{"compound": "Na2BiSbO6", "space_group": "No. 146", "method": "r2SCAN, with polar phonons by Feynman's polaron", "large-polaron mass m_pol (electrons) [mₑ]": 0.639}
{"compound": "palladium sulfate", "space_group": "No. 15", "method": "r2SCAN, with polar phonons by Feynman's polaron", "large-polaron mass m_pol (electrons) [mₑ]": 5.909}
{"compound": "LiZnF3", "space_group": "No. 161", "method": "r2SCAN, with polar phonons by Feynman's polaron", "large-polaron mass m_pol (electrons) [mₑ]": 1.266}
{"compound": "Li5Zn2P3", "space_group": "No. 156", "method": "r2SCAN, with polar phonons by Feynman's polaron", "large-polaron mass m_pol (electrons) [mₑ]": 0.411}
{"compound": "NaSrP", "space_group": "No. 129", "method": "r2SCAN, with polar phonons by Feynman's polaron", "large-polaron mass m_pol (electrons) [mₑ]": 0.465, "large-polaron mass m_pol (holes) [mₑ]": 0.805}
{"compound": "LuHS", "space_group": "No. 187", "method": "r2SCAN+D4, with polar phonons by Feynman's polaron", "large-polaron mass m_pol (electrons) [mₑ]": 0.318, "large-polaron mass m_pol (holes) [mₑ]": 0.243}